formula, symmetry, functional, magnetic moment [μB per formula unit]
Sc3Rh4CoC2, P4/mbm, GGA-PBE, 0.00